DFT (PBEsol) run on La3O8 (P-62m) finished: unit cell volume = 193.7 Å³, number of formula units Z = 1
DFT (PBEsol) run on tetragonal ordered Mg0.5Zn0.5S (I-42d, #122) finished: cell volume (16 atoms) = 332.8 Å³
DFT (PBE) run on hexagonal BaS (P6_3/mmc, #194) finished: conventional cell volume (4 atoms) = 133.3 Å³, volume per atom = 33.33 Å³
DFT (PBE) run on rhombohedral RbSbCl6 (R-3, #148) finished: unit cell volume (hexagonal axes, Z = 3) = 808.3 Å³
SevenNet-0 (machine-learned potential) run on PbMnSe2 (I41/amd) finished: unit cell volume (32 atoms) = 791.7 Å³, volume per atom = 24.74 Å³
rev-vdW-DF2 run on monoclinic MoO2 finished: cell volume = 132.5 Å³, number of atoms in the cell = 12
DFT-LDA run on trigonal TaMo2Se2Te4 (P3m1, #156) finished: volume of the unit cell = 212.3 Å³, number of formula units Z = 1
PET-OMat-S (machine-learned potential) run on rhombohedral InGaAsSb (R3m, #160) finished: cell volume (hexagonal axes, 12 atoms) = 357.7 Å³
DFT (PBEsol) run on hexagonal EuLiP (P6_3/mmc, #194) finished: unit cell volume (Z = 2) = 115.7 Å³, volume per atom = 19.28 Å³
r2SCAN meta-GGA run on orthorhombic Cu3PSe2S2 (Pmn2_1, #31) finished: conventional cell volume = 299.2 Å³, number of atoms in the cell = 16
DFT-LDA run on chalcopyrite CuTlSe2 finished: cell volume V (Z = 4) = 401.1 Å³
PET-OMat-S+D3(BJ) (machine-learned potential) run on orthorhombic ordered Zr0.75Hf0.25O2 (Pmm2, #25) finished: volume of the conventional unit cell = 134.8 Å³, number of atoms in the cell = 12